r²SCAN predicts that Pb₃CdTe₄ (P4/mmm) has a volume of the conventional unit cell (8 atoms) of 266.6 Å³ and a volume per atom of 33.32 Å³.
PBEsol gives Ba₄BiSb (I4mm) a volume of the conventional unit cell (12 atoms) of 508.5 Å³ and a volume per atom of 42.38 Å³.
PBE predicts that SrPdPt₄ (P6̄m2) has a volume of the conventional unit cell (6 atoms) of 114.1 Å³.
MACE-MPA-0 (machine-learned potential) predicts that Hf₆PtP₂ (P6̄2m) has a volume of the conventional unit cell of 167.3 Å³ and a number of atoms in the cell of 9.
r²SCAN gives Ti4Co3Ni9 (P63/mmc) a volume of the conventional unit cell (32 atoms) of 367.0 Å³.
LDA gives AlSe (R-3m) a volume of the conventional unit cell (hexagonal axes, 12 atoms) of 286.9 Å³.
r²SCAN gives TiCr₂ (P4/nmm) a volume of the conventional unit cell of 86.46 Å³ and a number of atoms in the cell of 6.
PET-OMAD-S (machine-learned potential) predicts that orthorhombic TiNiSi has a volume of the conventional unit cell of 153.7 Å³ and a number of formula units Z of 4.
LDA gives Ag3BrI2 (Imm2) a volume of the conventional unit cell of 372.7 Å³ and a number of atoms in the cell of 12.
r²SCAN predicts that V11MnCN5H2 (Cm) has a volume of the conventional unit cell of 379.6 Å³ and a number of atoms in the cell of 40.
LDA predicts that CoSe (P6₃/mmc) has a volume of the conventional unit cell of 54.46 Å³ and a number of formula units Z of 2.
r²SCAN predicts that Be₁₅GeS₁₆ (I4̄3m) has a volume of the conventional unit cell (Z = 2) of 967.7 Å³.